Formula; Symmetry; System; Theory; Share of the lattice thermal conductivity that is tunnelling between modes at 300 K by the Boltzmann equation in a learned potential, with one element's mass changed [%]; Share of the heat-carrying phonons' scattering that is by four-phonon collisions at 300 K by the Boltzmann equation in a learned potential, with one element's mass changed [%]; Free path beyond which half of the heat is carried at 300 K by the Boltzmann equation in a learned potential, with one element's mass changed [nm]; Lattice thermal conductivity along a at 300 K by the Boltzmann equation in a learned potential, with one element's mass changed [W/(m K)]; Lattice thermal conductivity along b at 300 K by the Boltzmann equation in a learned potential, with one element's mass changed [W/(m K)]; Lattice thermal conductivity along c at 300 K by the Boltzmann equation in a learned potential, with one element's mass changed [W/(m K)]
ZnS; F-43m, no. 216; temperature: 300, mass of: S, mass: 74.9; Boltzmann equation in PET-MAD, on a structure that the potential relaxed and DFT didn't, with S's mass set to 74.9; 0.92; 14.4; 98.9; 25.92; 25.92; 25.92